Simulation summary

* cubic SiSn (Fm3̄m): PBE conventional cell volume 180.6 Å³, number of formula units Z 4